DFT results

Formula & Space group & Method & Formation energy per atom [eV per atom] & expt. \\
\hline
CsCdAs & P-6m2 & r²SCAN & -0.53 & - \\
PbCl4 & C2/c, No. 15 & PBE & -0.67 & - \\
Pa2NiIn4Sb2 & I4/mmm, No. 139 & r²SCAN & -0.35 & - \\
TlTcO4 & P2_1/c, No. 14 & r2SCAN+rVV10 & -1.47 & - \\
KPd3HgSe2 & R-3m, No. 166 & r²SCAN & -0.56 & - \\
rock-salt CsH & Fm-3m & PBE & -0.16 & formation enthalpy -50 kJ/mol (cubic) \\
IBr & Cmcm, No. 63 & rev-vdW-DF2 & -0.06 & IBr (Cmc21): formation enthalpy -10.5 kJ/mol (298 K) \\
CsSrCrF5 & I4/mmm, No. 139 & r2SCAN+U+rVV10 & -3.26 & - \\
Sc2Pt3Si2 & Pbam & r²SCAN & -1.27 & - \\
LuMgZn3 & I-4m2, No. 119 & PBE & -0.21 & - \\
Li3SbO3 & R-3, No. 148 & r²SCAN & -1.76 & - \\
CaB6 & Pm-3m, No. 221 & PBEsol & -0.39 & formation enthalpy -28.6 kcal/mol (298 K) \\
Ba2Ag5Zn5 & Amm2, No. 38 & r²SCAN & -0.23 & - \\
CsNi3PbSn4 & P3m1 & r²SCAN & -0.19 & - \\
CuAu3S2 & C2/m, No. 12 & r²SCAN & -0.05 & - \\
Li3ScIrO6 & C2, No. 5 & r²SCAN & -2.02 & - \\